TaAu3 (space group P4/mmm) | r2SCAN meta-GGA | cell volume 69.78 Å³ | number of formula units Z 1
CuNdCl4 (space group I41/a) | r2SCAN+rVV10 | unit-cell volume (24 atoms) 552.5 Å³
AlGa4As5 (space group Imm2) | GFN1-xTB (tight binding) | unit cell volume 471.2 Å³ | number of formula units Z 2
GaFeY (space group P4/nmm) | WC | cell volume 110.6 Å³ | number of atoms in the cell 6